First-principles data

r2SCAN meta-GGA run on NaLi3BaB6O12 (R-3) finished: Ba 5p orbital occupancy per atom = 5.9, DOS-weighted average of E − E_VBM over occupied Ba 5p states = -10.48 eV, B 2p orbital occupancy per atom = 1.1, DOS-weighted average of E − E_VBM over occupied B 2p states = -4.92 eV, O 2p orbital occupancy per atom = 5.0, DOS-weighted average of E − E_VBM over occupied O 2p states = -2.72 eV
r2SCAN meta-GGA run on rhombohedral Sr₃As₂O₈ (R3̄m, #166) finished: ΔH_f = -2.52 eV atom⁻¹ [measured: formation enthalpy -3317.1 kJ/mol (298 K)]
r2SCAN+rVV10 shifted to the HSE06 gap run on BaLaCuTe3 (Cmcm) finished: calculated blueshift of the absorption onset from the bandgap = 0.55 eV, E_onset (direct absorption, α = 10/μm) = 2.91 eV, 589 nm absorption coefficient due to k-conserving transitions = 2.5 per μm, ideal solar cell efficiency η (thickness L = 0.5 μm, direct absorption) = 16.0 %
r2SCAN meta-GGA run on orthorhombic W₂RuSi₃ (P2₁2₁2₁, #19) finished: calculated density = 10.98 g/cm^3, ΔE vs. competing phases = 98 meV/atom, cohesive energy per atom = 6.32 eV atom⁻¹, density of states at the Fermi level = 0.43 per eV per atom
r2SCAN meta-GGA run on Na3AgF6 (P21/c) finished: V_zz(Ag) = -0.74 ×10²¹ V/m², asymmetry parameter of the electric field gradient at Ag = 0.22
r2SCAN meta-GGA run on rhombohedral Ba₆GaN (R3̄, #148) finished: cohesive energy per atom = 2.73 eV atom⁻¹, calculated density = 4.11 g/cm^3
r2SCAN meta-GGA run on monoclinic SRO (SrRuO₃) (P2₁/m, #11), T/K = 300 finished: median mean free path of heat carriers = 30 nm, median group velocity of heat-carrying phonons = 3.1 km s⁻¹, median relaxation time τ of the heat carriers = 9.0 ps
r2SCAN meta-GGA run on rhombohedral silver arsenate (Ag₃AsO₄) (R3c, #161) finished: min. optical phonon freq. at Γ (imag. as negative) = 29.14 cm-1
HSE06 hybrid DFT run on fluorite calcium fluoride, pair made of substitutional oxygen on the fluorine site and a vacancy on the calcium sublattice (remark: O_F–v_Ca(+1) can rearrange into a lower defect; the host may rearrange around O_F–v_Ca(+1); O_F–v_Ca can rearrange into a lower defect) finished: (+2/+1) double donor level above the valence band = 0.69 eV, (+2/+1) double donor level below the conduction band = 8.76 eV
HSE06 hybrid DFT run on LiZnAsO4·H2O (Pna21) finished: calculated direct gap E_g^dir = 5.46 eV, bandgap calculated with spin–orbit coupling (SOC) = 5.36 eV
r2SCAN with spin–orbit coupling run on diindium pentatelluride(I) (Cc, #9), n-type carriers (remark: The undoped crystal's own electrons and holes change the coefficient by 10 μV/K or more up to 10¹⁸ per cm³ at 900 K, and the second set's often at heavier doping and lower temperature too. Those values hang on the gap, and on giving electrons and holes the same relaxation time. r2SCAN usually makes a gap too narrow. HSE06 gives these bands a gap of 1.22 eV) finished: thermopower S with 1e+18 carriers/cm³ at 300 K = -418 μV/K, thermopower S with 1e+19 carriers/cm³ at 300 K = -229 μV/K, thermopower S with 1e+20 carriers/cm³ at 300 K = -93 μV/K
r2SCAN+rVV10 with HSE06 band edges run on orthorhombic BaYCuSe₃ (Cmcm, #63), vacancy on the copper sublattice, defect formation energy minimized over growth conditions finished: formation energy (charge +1, Fermi level at VBM) = 1.17 eV, formation energy (charge 0, Fermi level at VBM) = 0.73 eV, formation energy (charge -1, Fermi level at VBM) = 0.77 eV
r2SCAN meta-GGA run on garnet-type Sr₃Sc₂Ge₃O₁₂ finished: Sc 3d orbital occupancy per atom = 1.2, DOS-weighted average of E − E_VBM over occupied Sc 3d states = -2.20 eV, Ge 4s orbital occupancy per atom = 0.5, DOS-weighted average of E − E_VBM over occupied Ge 4s states = -6.27 eV, Ge 4p orbital occupancy per atom = 1.0, DOS-weighted average of E − E_VBM over occupied Ge 4p states = -3.39 eV
r2SCAN+rVV10 shifted to the HSE06 gap run on tetragonal RbLiCdTe₂ (I4̄m2, #119) finished: long-wavelength refractive index = 2.38, high-frequency dielectric constant ε_∞ = 5.68, refractive index at 589 nm = 2.61, long-wavelength Δn = 0.025, birefringence (λ = 589 nm) = 0.057, E_onset (direct absorption, α = 1/μm) = 2.39 eV
r2SCAN+rVV10 with HSE06 band edges run on cubic TiN (100)/orthorhombic In₄Se₃ (010) interface (remark: this method failed a lab check: a barrier's change between two metals on one substrate) finished: φ_Bn = -0.159 eV, φ_Bp = 0.782 eV
HSE06 hybrid DFT run on Mn3Co4Ge (I4/mmm) (remark: doubtful) finished: volume = 13.1 Å^3/atom
r2SCAN meta-GGA run on tetragonal YSc₂In₉ (P4/mmm, #123) finished: ΔH_f = -0.44 eV atom⁻¹
r2SCAN meta-GGA run on orthorhombic Ni₃Si₂ (Pmmn, #59) finished: magnetic moment per atom = 0.00 μB per atom
r2SCAN+rVV10 run on 3R-tungsten disulfide finished: α_V/3 at 1000 K = 7.8 10⁻⁶/K, α_V/3 at 1300 K = 7.8 10⁻⁶/K
r2SCAN meta-GGA run on orthorhombic BaSrGaGe (Amm2, #38) finished: Ge 4s orbital occupancy per atom = 1.5, DOS-weighted average of E − E_F over occupied Ge 4s states = -7.76 eV, Ge 4p orbital occupancy per atom = 3.6, DOS-weighted average of E − E_F over occupied Ge 4p states = -1.60 eV
r2SCAN meta-GGA run on Sc5TaCo6 (Immm) finished: compression modulus = 120 GPa
r2SCAN meta-GGA run on orthorhombic lanthanum gadolinium oxide (LaGdO₃) (Pna2₁, #33) (remark: the magnetic order is undecided) finished: maximum local moment m_max = 6.84 μ_B, μ_0M = 0.00 T, magnetic energy difference ΔE = E_other − E_FM (lowest-energy other order) = -1 meV per magnetic atom
r2SCAN meta-GGA run on orthorhombic Zr₂Zn₃Sn (Fmmm, #69) finished: NN Zn–Zn separation = 2.44 Å, NN Zn–Sn separation = 2.63 Å, NN Zr–Zn separation = 2.93 Å, NN Zr–Sn separation = 3.02 Å
r2SCAN+rVV10 run on monoclinic RbK₂AcCl₆ (P2₁/c, #14) finished: DOS-weighted average of E − E_VBM over occupied Ac 5f states = -0.56 eV, Cl 3p orbital occupancy per atom = 5.6, DOS-weighted average of E − E_VBM over occupied Cl 3p states = -0.64 eV
r2SCAN meta-GGA run on tetragonal LiSi₂B (001) (P4₂/nmc, #137), outermost layer Li, subsurface Si, from the bulk band edges finished: surface IP = 4.25 eV
r2SCAN meta-GGA run on hexagonal SrAuIn (P6̄m2, #187) finished: D(E_F) = 0.52 per eV per atom
r2SCAN with HSE06 band edges run on B-type scandium oxide (C2/m, #12) (remark: only lower bounds) finished: p-type pinning level above the valence band edge = 0.97 eV, n-type doping limit (E_CBM − E_F) = -0.31 eV
G0W0 from r2SCAN run on MnP-type nickel germanide finished: τ_e at 2 eV (G₀W₀) = 9.1 fs, λ_IMFP of electrons at an energy of 2 eV (G0W0) = 7.4 nm, λ_IMFP of electrons at an energy of 5 eV (G0W0) = 1.7 nm, inelastic lifetime τ of 2 eV holes in the G0W0 approximation = 9.4 fs, hole λ_inel (2 eV, G₀W₀) = 1.0 nm
r2SCAN meta-GGA run on orthorhombic KPaUO₆ (Imma, #74) finished: electron effective mass for density of states calculations = 19 m_e, effective density of states in the conduction band at 300 K = 2e+21 cm^-3, gap to the next-higher conduction band = 0.00 eV, valence-band hole effective mass = 2.5 m_e, hole DOS effective mass = 3.4 m_e, effective density of states in the valence band at 300 K = 1.5e+20 cm^-3
r2SCAN meta-GGA run on monoclinic AcCrO₄F (C2/m, #12) finished: ΔE(VB1–VB2) = 0.14 eV
WC run on orthorhombic Sr₂ZnAsBi (Cmc2₁, #36) finished: ΔH_f = -0.88 eV atom⁻¹
PET-OMat-S (machine-learned potential) run on tetragonal CdGe₄Te₅ (I4/mmm, #139) (remark: without LO-TO splitting) finished: maximum zone-center phonon frequency (no LO-TO splitting) = 128 cm-1